First-principles data

Compound  Space group  System  Method  Seebeck coefficient at 300 K and a carrier concentration of 1e+18 cm⁻³ [uV/K]  Seebeck coefficient at 300 K and a carrier concentration of 1e+19 cm⁻³ [uV/K]  Seebeck coefficient at 300 K and a carrier concentration of 1e+20 cm⁻³ [uV/K]
AgBS2  I-42d  conduction electrons  r²SCAN with spin–orbit coupling  -369  -182  -55
Ba3YInS6  R-3c  conduction electrons  r²SCAN with spin–orbit coupling  -475  -285  -152